Within r2SCAN, Sc2Cd in P63/mmc is found to have a unit cell volume (6 atoms) of 136.5 Å³ and a volume per atom of 22.75 Å³. Within AM05, In3ScN4 (indium scandium nitride) in P-43m is found to have a conventional cell volume of 121.7 Å³, a number of formula units Z of 1 and a volume per atom of 15.21 Å³. Within r2SCAN, HoFe2B2 in I4/mmm is found to have a cell volume V (10 atoms) of 115.5 Å³. FeCoPd2As2 (iron cobalt palladium arsenide) in P-4m2 was studied in r2SCAN (remark: doubtful), where its conventional cell volume equals 85.34 Å³ and its number of formula units Z equals 1. ZnSiN2 in R-3m was studied in LDA, where its unit cell volume (hexagonal axes, Z = 3) equals 100.6 Å³. Ni5AsTe2 in I4/mmm was studied in r²SCAN+rVV10, where its cell volume V equals 257.6 Å³ and its number of atoms in the cell equals 16. Ga5PAs4 in I-4m2 was studied in LAK, where its cell volume (20 atoms) equals 466.2 Å³. Th2Sb3Se in P4mm was studied in PBEsol, where its cell volume V (6 atoms) equals 164.1 Å³ and its volume per atom equals 27.35 Å³. Within PBEsol, KZn2I5 in C2 is found to have a unit cell volume (16 atoms) of 629.8 Å³. Within PBE, ScRh2Sb (scandium rhodium antimonide) in Fm-3m is found to have a volume of the conventional unit cell of 270.1 Å³ and a number of atoms in the cell of 16. Within r2SCAN, Sr2CoSe4 (strontium cobalt selenide) in Pc is found to have a conventional cell volume (Z = 6) of 1102 Å³. Within PBE, FeB-type TiB is found to have a volume of the conventional unit cell (Z = 4) of 85.26 Å³ and a volume per atom of 10.66 Å³.